Calculations on ZnIn4P4S (R3m, no. 160) with HSE06+D3 yield a cell volume (hexagonal axes) of 714.3 Å³ and a number of atoms in the cell of 30.